Calculated properties

Task: estimate the GGA-PBE result for ZrWS2 (space group Pmm2).
Answer: conventional cell volume (Z = 1) 64.13 Å³

Task: estimate the PET-MAD-S 1.6 (machine-learned potential) result for phi-AgIn₂ (space group #140).
Answer: conventional cell volume 270.2 Å³, number of formula units Z 4 and volume per atom 22.52 Å³

Task: estimate the SevenNet-l3i5 (machine-learned potential) result for Rb4OCl2 (space group I4/mmm).
Answer: conventional cell volume (Z = 2) 498.6 Å³

Task: estimate the r²SCAN result for tetragonal hafnium niobium carbide HfNbC₂ (space group #123).
Answer: conventional cell volume (4 atoms) 47.28 Å³ and volume per atom 11.82 Å³

Q: What does GGA-PBEsol give for rhombohedral MgY₄Zn₂Al intermetallic (space group #166)?
A: The conventional cell volume (hexagonal axes) is 557.2 Å³ and the number of formula units Z is 3.

Q: What does PET-OMat-S (machine-learned potential) give for rhombohedral Al₂AsSb (space group #160)?
A: The conventional cell volume (hexagonal axes) is 643.5 Å³, the number of formula units Z is 6 and the volume per atom is 26.81 Å³.

Task: estimate the GGA-PBEsol result for hexagonal hafnium zirconium tungsten carbide Hf₂Zr₂WC₅ (space group #194).
Answer: conventional cell volume (20 atoms) 238.0 Å³

Q: What does GGA-PBEsol give for orthorhombic indium gallium arsenide InGaAs₂ (space group #65)?
A: The conventional cell volume (16 atoms) is 323.4 Å³.

Q: What does GGA-PBEsol give for hexagonal rubidium carbide RbC (space group #189)?
A: The conventional cell volume is 318.1 Å³, the number of atoms in the cell is 12 and the volume per atom is 26.50 Å³.

Q: What does GGA-PBEsol give for BiF3 (space group Ama2)?
A: The conventional cell volume (Z = 8) is 439.4 Å³.

Q: What does PET-OMat-S (machine-learned potential) give for W8Co (space group I4/mmm)?
A: The conventional cell volume is 282.1 Å³ and the number of atoms in the cell is 18.

Q: What does GGA-PBEsol give for tetragonal cerium ruthenium indium oxide Ce₂RuInO₆ (space group #123) (remark: doubtful)?
A: The conventional cell volume is 127.7 Å³ and the number of atoms in the cell is 10.

Q: What does MACE-MPA-0 (machine-learned potential) give for tetragonal LaPdAgSn₂ intermetallic (space group #129)?
A: The conventional cell volume is 240.1 Å³ and the number of formula units Z is 2.

Task: estimate the rev-vdW-DF2 result for rhombohedral InGaSeTe (space group #160).
Answer: conventional cell volume (hexagonal axes) 363.1 Å³ and number of formula units Z 3

Task: estimate the PW91 result for orthorhombic TiSiO₄ (space group #65).
Answer: conventional cell volume (12 atoms) 112.6 Å³ and volume per atom 9.386 Å³

Task: estimate the optB86b-vdW result for bcc Mo.
Answer: conventional cell volume 31.12 Å³, number of atoms in the cell 2 and volume per atom 15.56 Å³